Formula	Space group	Functional	States at the Fermi level [per eV per atom]
BaMg2Pd3	P6/mmm	r²SCAN	0.33